Calculated properties

| Crystal | Space group | System | Theory | Remark | Result |
|---|---|---|---|---|---|
| bismuthinite (Bi2S3) | - | Zr_Bi, 4c site (0.01, 0.25, 0.17), most favorable growth conditions for this defect | r²SCAN+rVV10 with HSE06 band edges | further charges may be stable | E_form (EF at midgap) 0.06 eV |
| CrRh7 | Fm-3m | - | r2SCAN | - | DOS at the Fermi level 1.01 per eV per atom |
| WRbCsS4 | P21/m | - | r²SCAN+rVV10 | - | effective mass of electrons 2.40 mₑ |
| ordered Mg0.2Cd0.8S | R3m | Vac_S^0, lattice site 3a (0 0 0.15), μ_S at the S-rich limit | r²SCAN+rVV10 | - | formation energy E_f 2.9 eV |